DFT results

CaYO2(O2) [#8] by DFT-r2SCAN => net magnetic moment per f.u. 0.00 μ_B
Ba3Ni2O6 [#139] by DFT-r2SCAN (remark: the magnetic order is undecided) => net magnetic moment per f.u. 0.00 μ_B
InGaO3 [R3c] by DFT-HSE06 => net magnetic moment per f.u. 0.00 μ_B
CoNi2Pd4Sb [P4/mmm] by DFT-r2SCAN (remark: another spin order may be lower) => net magnetic moment per f.u. 3.96 μ_B
Fe2Pt3Co3 [#115] by DFT-PBE (remark: another spin order may be lower) => net magnetic moment per f.u. 11.98 μ_B
PuNiAs [P63/mmc] by DFT-r2SCAN => net magnetic moment per f.u. 5.03 μ_B
La3Tm2Ru2 [#15] by DFT-r2SCAN (remark: 4f moments left out) => net magnetic moment per f.u. 0.00 μ_B
MnPd2 [Fmmm] by PBEsol+SOC => net magnetic moment per f.u. 0.00 μ_B
NH3S2Cl2 [#1] by r²SCAN+D4 => net magnetic moment per f.u. 0.00 μ_B
MnCu5Be2 [#123] by DFT-r2SCAN => net magnetic moment per f.u. 0.00 μ_B
L21 MnNi2Si by WC => net magnetic moment per f.u. 3.64 μ_B
double perovskite Ca2FeWO6 [#14] by DFT-r2SCAN (remark: the magnetic order is undecided) => net magnetic moment per f.u. 4.0 μ_B
TlZr2AsTe2 [#164] by r²SCAN+rVV10 => net magnetic moment per f.u. 0.00 μ_B
PbCrF6 [R-3m] by SOGGA11 (remark: doubtful: it relaxed to a cell whose proportions differ from the given one's by over 8%; another spin order may be lower) => net magnetic moment per f.u. 2.0 μ_B
Li4MnPd5 [#123] by DFT-HSE06 (remark: not the ground state) => net magnetic moment per f.u. 4.83 μ_B
AuIr3O8 [#65] by DFT-r2SCAN => net magnetic moment per f.u. 0.00 μ_B
RuZn2 [#141] by DFT-r2SCAN => net magnetic moment per f.u. 0.95 μ_B
KNaGa2O4 [#20] by DFT-HSE06 => net magnetic moment per f.u. 0.00 μ_B
EuNiZnAl2 [#42] by PBEsol+U (remark: another spin order may be lower) => net magnetic moment per f.u. 7.12 μ_B
Ca2CoNiO2 [#121] by DFT-HSE06 (remark: another spin order may be lower) => net magnetic moment per f.u. 1.00 μ_B
TaSeBr [#31] by vdW-DF-cx => net magnetic moment per f.u. 0.00 μ_B
Nb4Fe3Ge [#229] by DFT-r2SCAN (remark: the magnetic order is undecided) => net magnetic moment per f.u. 0.00 μ_B
triclinic ZnMoO4 by r²SCAN+U => net magnetic moment per f.u. 0.00 μ_B
In2Se5 [#87] by DFT-r2SCAN => net magnetic moment per f.u. 0.00 μ_B